First-principles data

compound, space group, method, result
BaNi(CO3)2, R-3, r2SCAN+U, absolute value of the nuclear quadrupole coupling constant of oxygen 7.92 MHz; position of the highest-frequency peak in the oxygen NQR spectrum 2.11 MHz
CdZn2Te3, Cc, r2SCAN+rVV10, 44 component of the elastic stiffness tensor in Voigt notation 18.0 GPa; 55 component of the elastic stiffness tensor in Voigt notation 17.6 GPa; 66 component of the elastic stiffness tensor in Voigt notation 22.9 GPa; 15 component of the elastic stiffness tensor in Voigt notation 7.4 GPa; 25 component of the elastic stiffness tensor in Voigt notation -6.9 GPa; 35 component of the elastic stiffness tensor in Voigt notation 0.2 GPa
CsAmTe2, R-3m, r2SCAN+rVV10, "abs. cross section per particle volume (small sphere in water, 400–700 nm) 7.4 μm²/μm³; abs. cross section per particle volume (small sphere in water, 700–1350 nm) 3.5 μm²/μm³"
Ag2ZnBi, P4/mmm, r2SCAN, real part ε_1 of the complex permittivity for 633 nm light -16; absorptive part ε_2 of the complex permittivity for 633 nm light 23
CeIr2Si, I41/amd, r2SCAN, DOS at E_F 0.71 per eV per atom
MgAg3Zn4, Immm, r2SCAN, PDOS(E_F) of silver 4d orbitals per eV per atom of Ag 0.033; PDOS(E_F) of zinc 3d orbitals per eV per atom of Zn 0.004
SrAl2Te4, I422, BEEF-vdW, V/N 35.0 Å³/atom
Ir2Si, Pnma, r2SCAN, a-axis resistivity at 300 K 39 micro-ohm cm; resistivity ρ_b at T = 300 K 47 micro-ohm cm; c-axis resistivity at 300 K 56 micro-ohm cm